Mg4S2SeTe (I-42m)
functional: PET-MAD-S 1.6 (machine-learned potential)
volume of the conventional unit cell (16 atoms): 417.1 Å³
volume per atom: 26.07 Å³

wurtzite gallium(III) phosphide (P63mc)
functional: MS-B86bl
volume of the conventional unit cell (4 atoms): 82.78 Å³
volume per atom: 20.69 Å³

K3Ag3SbAs (R3m)
functional: PET-OMat-S (machine-learned potential)
volume of the conventional unit cell (hexagonal axes, Z = 3): 736.6 Å³

InGa5AlSb7 (R3m)
functional: r²SCAN+SOC
volume of the conventional unit cell (hexagonal axes): 1253 Å³
number of formula units Z: 3
volume per atom: 29.83 Å³

elpasolite Cs2NaLaBr6 (Fm-3m)
functional: r²SCAN+rVV10
volume of the conventional unit cell (40 atoms): 1507 Å³

Gd3AlO6 (Cmc21)
functional: r²SCAN+rVV10
volume of the conventional unit cell (40 atoms): 540.0 Å³

InTeBr (P21/c)
functional: r²SCAN+rVV10
volume of the conventional unit cell (12 atoms): 416.9 Å³
volume per atom: 34.74 Å³

BePtSe3 (P3m1)
functional: r²SCAN+rVV10
volume of the conventional unit cell: 1578 Å³
number of atoms in the cell: 80

Cu4Zn2Ge2Se5S3 (P1)
functional: DFT-HSE06
volume of the conventional unit cell (16 atoms): 334.3 Å³

RbBiSe2 (R-3m)
functional: SCAN
volume of the conventional unit cell (hexagonal axes): 385.6 Å³
number of formula units Z: 3
volume per atom: 32.13 Å³

GaAlAs2Sb4 (Cm)
functional: DFT-PBEsol
volume of the conventional unit cell: 391.7 Å³
number of formula units Z: 2

Ti6Ge2Si (P-62m)
functional: MACE-MPA-0 (machine-learned potential)
volume of the conventional unit cell: 143.7 Å³
number of formula units Z: 1
volume per atom: 15.96 Å³